DFT results

With r²SCAN, we obtain for AgAl$_7$Sr$_2$ [P$\bar{4}$m2] a bulk modulus of 60 GPa.
With r²SCAN, we obtain for C1 Ga1 Sm3 [Pm-3m] a bulk modulus of 74 GPa.
With r²SCAN, we obtain for NiP$_4$W$_3$ [Pm] a bulk modulus of 205 GPa.
Calculations on BiBr$_5$Ca$_4$ [Cmmm] with r2SCAN+rVV10 yield a bulk modulus of 29 GPa.
Calculations on Ir$_2$Pt [P$\bar{3}$m1] with r²SCAN yield a bulk modulus of 336 GPa.
With SevenNet-l3i5 (machine-learned potential), we obtain for CoCuNi$_2$Sn$_4$ [P$\bar{3}$m1] a bulk modulus of 105 GPa.
With r²SCAN, we obtain for Mg$_4$PtRh [I422] a bulk modulus of 71 GPa.
With PET-OMat-S (machine-learned potential), we obtain for RhCo4 [R-3m] a bulk modulus of 176 GPa.
With r2SCAN+rVV10, we obtain for C$_7$H$_8$MnO$_7$ [P3$_2$21] a bulk modulus of 32 GPa.
Calculations on NbRhTa$_2$ [P4$_2$/mmc] with r²SCAN yield a bulk modulus of 230 GPa.
With r2SCAN+rVV10, we obtain for AgCuAl2Te4 [I-4] a bulk modulus of 54 GPa.
Calculations on Sc$_2$Si$_4$V$_3$ [P4$_1$2$_1$2] with r²SCAN yield a bulk modulus of 146 GPa.
With r2SCAN+U, we obtain for MgMnP2O7 [P-1] a bulk modulus of 48 GPa.
Calculations on Na4Al3Ge3O12I [P-43n] with r²SCAN yield a bulk modulus of 58 GPa.
With r²SCAN, we obtain for Ca4MgNb3N8 [R-3m] a bulk modulus of 186 GPa.
With r²SCAN, we obtain for Mo$_4$Ta$_2$W$_3$ [P$\bar{3}$m1] a bulk modulus of 275 GPa.